Computed values

| formula | space group | system | functional | Cu solution enthalpy [eV] | heat of solution of copper at its solubility limit [eV] | Cu-induced volume change per dopant atom [Å3] | ΔH$_{sol}$(saturation) − ΔH$_{sol}$(elemental reference) [eV] |
|---|---|---|---|---|---|---|---|
| Mo$_3$C$_2$ | R$\bar{3}$c, #167 | dilute Cu impurity | DFT-r2SCAN | 1.38 | 1.38 | -1.5 | 0.00 |
| Fe$_5$SiN$_6$ | C2, #5 | dilute Cu impurity | DFT-r2SCAN | 0.79 | 0.79 | 0.3 | 0.00 |
| ReIr$_4$ | I4/m, #87 | dilute Cu impurity | DFT-r2SCAN | 0.32 | 0.32 | -2.2 | 0.00 |